DFT results

SrRhO<sub>6</sub>At (P312, no. 149), (11-20) slab, 5.4 Å thick layer
functional: SCAN+rVV10
surface ionisation energy: 5.56 eV

ordered MgTe<sub>0.25</sub>Se<sub>0.75</sub> (Pmn2<sub>1</sub>, no. 31), (010) slab
functional: r²SCAN+rVV10
surface ionisation energy: 6.11 eV

SrCuSeF (P4/nmm, no. 129), (102) slab, top layer CuF, then SrSe, from the bulk band edges
functional: HSE
surface ionisation energy: 4.28 eV

potassium tetrabromoplatinate (P4/mmm, no. 123), (100) slab, top layer a half layer of K, then 2 Br, from the bulk band edges
functional: r²SCAN+rVV10
surface ionisation energy: 4.53 eV

ordered SnS<sub>0.2</sub>Se<sub>0.8</sub> (C2/m, no. 12), (100) slab, 12.1 Å thick layer
functional: GGA-PBEsol
remark: doubtful: the cells may differ in a second way, such as a distortion that only some of them made, so their differences needn't come from the stated change
surface ionisation energy: 4.77 eV

Ba(BF<sub>4</sub>)(PF<sub>6</sub>) (P-62m, no. 189), (11-20) slab, top layer 2 F, then BF<sub>2</sub> and 2 F, from the bulk band edges
functional: r²SCAN
surface ionisation energy: 11.27 eV

C<sub>9</sub>H<sub>7</sub>BrCuN<sub>3</sub>O<sub>2</sub> (P-1, no. 2), (111) slab, top layer OH<sub>2</sub> (out of C<sub>4</sub>O<sub>2</sub>H<sub>4</sub>), then C<sub>4</sub>OH<sub>2</sub> (out of C<sub>4</sub>O<sub>2</sub>H<sub>4</sub>) and CuC<sub>4</sub>N<sub>2</sub>H, from the bulk band edges
functional: HSE
surface ionisation energy: 5.31 eV

RbCuTe<sub>3</sub> (C2/c, no. 15), (001) slab, 7.7 Å thick layer
functional: vdW-DF3-opt2
surface ionisation energy: 4.80 eV

GdCuO2, (11-20) film, about 7 Å thick (on the ordered crystal's own axes), with La for the outermost Gd
functional: HSE
ionisation energy: 4.04 eV

lead hydroxide chloride (Pnma, no. 62), (100) slab, top layer PbH, then O, from the bulk band edges
functional: r²SCAN
surface ionisation energy: 5.65 eV

Al5O3N3 (Pmm2), (010) surface, ending in AlN over AlN and O, from the bulk band edges
functional: r²SCAN
surface ionisation energy: 6.12 eV

Sr<sub>6</sub>Co(CN<sub>2</sub>)<sub>2</sub>N<sub>3</sub> (P2<sub>1</sub>2<sub>1</sub>2, no. 18), (110) slab, top layer 2 Sr, then N, from the bulk band edges
functional: HSE
remark: The ionisation energy lies outside the usual range, so it may be wrong
surface ionisation energy: 3.94 eV